DFT results

* CuTeSe [P213]: r2SCAN+rVV10 shear modulus 26 GPa, Young's modulus 70 GPa
* Rh(110) [Fm-3m]/Mo(110) [Im-3m] stack: r2SCAN+rVV10 work of separation 5.34 J/m², shortest distance across 2.49 Å, contact potential -0.14 eV
* 2H-SnS2 [P-3m1]: r2SCAN+rVV10 rms displacement along one axis at 0 K (Sn) 0.039 Å, rms displacement along one axis at 0 K (S) 0.051 Å
* a-Al0.7Ta0.3O1.54N0.17/GaN: dielectric-dependent PBE0 (remark: a learned potential made the glass) calculated insulator gap 6.074 eV